Calculations on HfTi5Fe4Ni2 (I4/mmm) with LDA (remark: doubtful: it includes the strain energy of another functional's geometry) yield an energy of mixing from Hf3Fe2Ni and Ti3Fe2Ni in the P4/mmm structure of 24.74 meV/atom.